When Al2AuZr2 (#12) is calculated with DFT-r2SCAN, the second-order elastic constant C46 is 5.7 GPa.

When BaIn2Pt3 (#191) is calculated with DFT-r2SCAN, the second-order elastic constant C11 is 160 GPa, the second-order elastic constant C12 is 59.2 GPa, the second-order elastic constant C13 is 90.0 GPa, the second-order elastic constant C33 is 241 GPa and the second-order elastic constant C44 is 48.2 GPa.

When AsAuCaSr (#216) is calculated with r2SCAN+rVV10, the second-order elastic constant C11 is 118 GPa, the second-order elastic constant C12 is 21.0 GPa and the second-order elastic constant C44 is 20.5 GPa.

When S6Sc5 (#12) is calculated with DFT-r2SCAN, the second-order elastic constant C11 is 162 GPa, the second-order elastic constant C12 is 40.3 GPa, the second-order elastic constant C13 is 55.1 GPa, the second-order elastic constant C22 is 165 GPa, the second-order elastic constant C23 is 55.6 GPa and the second-order elastic constant C33 is 150 GPa.